DFT results

With r2SCAN, we obtain for phenacite-type trigermanium tetranitride a heat capacity per unit mass at constant volume and 298 K of 0.417 J g⁻¹ K⁻¹.